DFT results

In4Ga5Sn2 (P2/m) was studied in r²SCAN, where its DOS at the Fermi level equals 0.39 per eV per atom.
Ba5VN5 (C2/m) was studied in r2SCAN+rVV10, where its DOS at the Fermi level equals 0.098 per eV per atom.
Within r²SCAN, La2Ni4Ge3P (P4mm) is found to have a DOS at the Fermi level of 0.62 per eV per atom.
Within r²SCAN, ZnP (P-1) is found to have a DOS at the Fermi level of 0.012 per eV per atom.
Within r²SCAN, Hf2CoNi (P4/mmm) is found to have a DOS at the Fermi level of 0.71 per eV per atom.
Hf4CuGa (P4/mcc) was studied in r²SCAN, where its DOS at the Fermi level equals 1.06 per eV per atom.
Ca2Pt4Zn3In (P-4m2) was studied in r²SCAN, where its DOS at the Fermi level equals 0.33 per eV per atom.
Within r²SCAN, BaSr7 (Fm-3m) is found to have a DOS at the Fermi level of 0.87 per eV per atom.
Within r²SCAN, Ta4GeB (P4/mcc) is found to have a DOS at the Fermi level of 0.35 per eV per atom.
Within r²SCAN, Y5GaSe4 (I4/m) is found to have a DOS at the Fermi level of 0.30 per eV per atom.
Within r²SCAN, La2CuAu3Al4 (P-4m2) is found to have a DOS at the Fermi level of 0.56 per eV per atom.
Ba3Ir2Zn7 (I4/mmm) was studied in r²SCAN, where its DOS at the Fermi level equals 0.34 per eV per atom.
Within r²SCAN, Y3Au2Zn4 (C2/m) is found to have a DOS at the Fermi level of 0.62 per eV per atom.
Within r²SCAN, fcc Fe is found to have a DOS at the Fermi level of 0.76 per eV per atom.
NbRh6Sn (P4/mmm) was studied in r²SCAN, where its DOS at the Fermi level equals 0.54 per eV per atom.
Within r²SCAN, SrAl3Si (I4mm) is found to have a DOS at the Fermi level of 0.33 per eV per atom.